With r2SCAN+rVV10, we obtain for PbAc₃Te₂ (No. 71) an EF-referenced center of mass of the occupied Ac 5f partial DOS of -3.01 eV, an occupation n_5s per Te atom of 1.6, an EF-referenced center of mass of the occupied Te 5s partial DOS of -12.14 eV, an occupation n_5p per Te atom of 4.4 and an EF-referenced center of mass of the occupied Te 5p partial DOS of -3.93 eV.
With DFT-r2SCAN, we obtain for Cu2GaTe2S (Cc) an EF-referenced center of mass of the occupied Te 5s partial DOS of -11.44 eV, an occupation n_5p per Te atom of 4.4, an EF-referenced center of mass of the occupied Te 5p partial DOS of -2.96 eV, an occupation n_3p per S atom of 4.8 and an EF-referenced center of mass of the occupied S 3p partial DOS of -3.92 eV.
Calculations on CaAgSn₂Te₄ (No. 10) with r2SCAN+rVV10 yield an EF-referenced center of mass of the occupied Te 5s partial DOS of -11.23 eV, an occupation n_5p per Te atom of 4.6 and an EF-referenced center of mass of the occupied Te 5p partial DOS of -2.60 eV.
Calculations on La₆GeS₅ (No. 12) with r2SCAN+rVV10 yield an EF-referenced center of mass of the occupied Ge 4p partial DOS of -1.61 eV, an occupation n_3p per S atom of 4.5 and an EF-referenced center of mass of the occupied S 3p partial DOS of -4.50 eV.
Calculations on Ag₂SbTeSe₂ (No. 36) with r2SCAN+rVV10 yield an EF-referenced center of mass of the occupied Te 5s partial DOS of -11.22 eV, an occupation n_5p per Te atom of 4.4, an EF-referenced center of mass of the occupied Te 5p partial DOS of -2.58 eV, an occupation n_4p per Se atom of 4.7 and an EF-referenced center of mass of the occupied Se 4p partial DOS of -2.98 eV.
Calculations on La₄BiSe₃ (No. 47) with r2SCAN+rVV10 yield an EF-referenced center of mass of the occupied Bi 6p partial DOS of -2.48 eV, an occupation n_4p per Se atom of 4.5 and an EF-referenced center of mass of the occupied Se 4p partial DOS of -4.39 eV.
With r2SCAN+rVV10, we obtain for La₃SbAs₂ (No. 71) an EF-referenced center of mass of the occupied Sb 5p partial DOS of -1.55 eV, an occupation n_4s per As atom of 1.6, an EF-referenced center of mass of the occupied As 4s partial DOS of -9.66 eV, an occupation n_4p per As atom of 3.9 and an EF-referenced center of mass of the occupied As 4p partial DOS of -1.69 eV.
With r2SCAN+rVV10, we obtain for RhGeS₃ (No. 11) an EF-referenced center of mass of the occupied S 3p partial DOS of -3.87 eV.